First-principles data

According to r2SCAN, the (21-31) surface of Ni2Sn (P63/mmc) (no spin) has a specific surface energy of 1.4 J/m2.
According to r2SCAN, BaLa<sub>2</sub>Ti<sub>3</sub>O<sub>10</sub> (P2<sub>1</sub>/m, #11) has an atomic volume of 13 A^3/atom.